Calculated properties

## Au2 Cu1 La4 Sb8 (I-42m)
r²SCAN+rVV10 results
La 5d partial density of states at the Fermi level per eV per La atom: 0.25
La 4f partial density of states at the Fermi level per eV per La atom: 0.11
Cu 3d partial density of states at the Fermi level per eV per Cu atom: 0.12
Au 5d partial density of states at the Fermi level per eV per Au atom: 0.10
Sb 5s partial density of states at the Fermi level per eV per Sb atom: 0.029
Sb 5p partial density of states at the Fermi level per eV per Sb atom: 0.44

## B1 C1 La2 (C2/m)
r²SCAN+rVV10 results
La 5d partial density of states at the Fermi level per eV per La atom: 0.84
La 4f partial density of states at the Fermi level per eV per La atom: 0.083
B 2p partial density of states at the Fermi level per eV per B atom: 0.23
C 2p partial density of states at the Fermi level per eV per C atom: 0.21

## Cr1 Ir1 O6 Pd1 (P-31c)
DFT-r2SCAN results
Pd 4d partial density of states at the Fermi level per eV per Pd atom: 0.18
Cr 3d partial density of states at the Fermi level per eV per Cr atom: 0.60
Ir 5d partial density of states at the Fermi level per eV per Ir atom: 0.49
O 2p partial density of states at the Fermi level per eV per O atom: 0.17

## EuAg5 (P6/mmm)
DFT-r2SCAN results
Eu 5d partial density of states at the Fermi level per eV per Eu atom: 0.89
Eu 4f partial density of states at the Fermi level per eV per Eu atom: 0.33
Ag 4d partial density of states at the Fermi level per eV per Ag atom: 0.054

## Mg17CoAl11 (Cm)
DFT-r2SCAN results
Co 3d partial density of states at the Fermi level per eV per Co atom: 1.09
Al 3p partial density of states at the Fermi level per eV per Al atom: 0.30

## Pd9 Ta1 Zr2 (P4/mmm)
DFT-r2SCAN results
Zr 4d partial density of states at the Fermi level per eV per Zr atom: 0.83
Ta 5d partial density of states at the Fermi level per eV per Ta atom: 2.76
Pd 4d partial density of states at the Fermi level per eV per Pd atom: 0.18

## Au11 La1 Pd1 (C2/m)
DFT-r2SCAN results
La 5d partial density of states at the Fermi level per eV per La atom: 0.51
La 4f partial density of states at the Fermi level per eV per La atom: 0.072
Pd 4d partial density of states at the Fermi level per eV per Pd atom: 0.27
Au 5d partial density of states at the Fermi level per eV per Au atom: 0.075

## Hf5 Sn3 (P63/mcm)
DFT-r2SCAN results
Hf 5d partial density of states at the Fermi level per eV per Hf atom: 0.63
Sn 5s partial density of states at the Fermi level per eV per Sn atom: 0.007
Sn 5p partial density of states at the Fermi level per eV per Sn atom: 0.077